Computed values

At the r²SCAN+rVV10 with HSE06 band edges level, Ta on Hf's site in HfI4 in C2/c (in the growth that favours it most) shows an E_f(q = +1, EF = E_VBM) of 0.65 eV, an E_f(q = 0, EF = E_VBM) of 2.00 eV and an E_f(q = -1, EF = E_VBM) of 4.38 eV.
At the r2SCAN meta-GGA level, BaGa2Al2 in I4/mmm shows a Ba 5p orbital occupancy per atom of 5.9, an occupied Ba 5p band center relative to the Fermi level of -13.58 eV, a Ga 4s orbital occupancy per atom of 1.2, an occupied Ga 4s band center relative to the Fermi level of -6.18 eV, a Ga 4p orbital occupancy per atom of 2.3 and an occupied Ga 4p band center relative to the Fermi level of -2.92 eV.